Gd3Pt2Al2 (#57)
functional: PBE+U
unit cell volume: 635.9 Å³
number of atoms in the cell: 28

perovskite RbMnF3 (Pm-3m)
functional: r2SCAN
unit cell volume (5 atoms): 75.40 Å³

Ca4Zn3Sn (#166)
functional: r2SCAN
unit cell volume (hexagonal axes, 24 atoms): 610.4 Å³
volume per atom: 25.43 Å³

Mo2IrRh (#123)
functional: HSE06
unit cell volume (Z = 1): 57.50 Å³